Calculated properties

Task: estimate the r2SCAN result for Y6IrIn2 (#38).
Answer: E_form -0.58 eV atom⁻¹

Task: estimate the r2SCAN result for TiRuTe (F-43m).
Answer: incompressibility 159 GPa

Q: What does r2SCAN with HSE06 band edges give for the Rb vacancy (V_Rb) in rubidium zirconium phosphate (#167) (in the growth environment that most promotes this defect) (remark: further charges may be stable)?
A: The formation energy E_f of the defect with charge 0 for a Fermi level at the top of the valence band is 1.41 eV and the formation energy E_f of the defect with charge -1 for a Fermi level at the top of the valence band is 2.61 eV.

Task: estimate the B3LYP result for α-tungsten(VI) chloride (remark: it relaxed far from the starting structure).
Answer: E_form -0.95 eV atom⁻¹
As measured, it has a formation enthalpy of -593.7 kJ/mol (298.15 K).